Calculated properties

Ca3AuZn2 (#123) by r2SCAN -> energy above the convex hull 60 meV atom⁻¹, atomization energy per atom 2.52 eV/atom, total DOS at the Fermi energy 0.64 per eV per atom, bare linear specific-heat coefficient γb 9.06 mJ/(mol K²), density ρ 5.16 g cm⁻³, DFT+SOC formation energy -0.426 eV/atom